Calculated properties

We ran r²SCAN on Ti$_5$Sn$_2$C$_3$ (R$\bar{3}$m, rhombohedral) and found that its B$_0$ is 161 GPa.
We ran r²SCAN+rVV10 shifted to the HSE06 gap on stannite-type Cu$_2$MnGeTe$_4$ and found that its ordinary refractive index at 589 nm is 3.06 and its refractive index n in the crystallographic c direction at λ = 589 nm is 3.13.
When GaTiV$_2$O$_6$ (R3, rhombohedral) is calculated with r²SCAN+U, the first-neighbor distance r(Ga–O) is 1.90 angstrom, the first-neighbor distance r(Ti–O) is 1.91 angstrom and the first-neighbor distance r(V–O) is 2.01 angstrom.
When NaInW$_2$O$_8$ (P2/c, monoclinic) (600 K) is calculated with r²SCAN, the κ$_{ph}$ is 1.9 W/m·K, the isotopically pure lattice thermal conductivity is 1.9 W/m·K, the κ$_{ph}$ with boundary scattering for 100 nm grains is 1.7 W/m·K, the lattice thermal diffusivity is 0.63 mm²/s, the volumetric specific heat at constant volume is 3.07 MJ/(m³ K) and the specific-heat-weighted anharmonic phonon linewidth in percent of frequency is 4.4.
We ran r²SCAN+SOC on electrons in Lu2Ge2O7 (C2/m) and found that its maximum S²σ/τ at 300 K is 2.7 ×10¹⁰ W/(m K² s), its maximum S²σ/τ at 600 K is 7.4 ×10¹⁰ W/(m K² s) and its maximum S²σ/τ at 900 K is 13 ×10¹⁰ W/(m K² s).
We ran r²SCAN on Mg$_3$InGa$_8$ (P3m1, trigonal) and found that its principal component of the electric field gradient at the indium site is -8.25 ×10²¹ V/m², its η of the EFG at In is 0.00, its magnitude of the In quadrupole coupling constant is 154 MHz and its frequency of the uppermost In NQR line is 25.7 MHz.
We ran r²SCAN on La6MgIn (P4/mmm) and found that its formation energy per atom is -0.20 eV atom⁻¹.
We ran r²SCAN+U on LiMnNp$_2$O$_8$ (Cmmm, orthorhombic) and found that its V/N is 12.1 A^3/atom.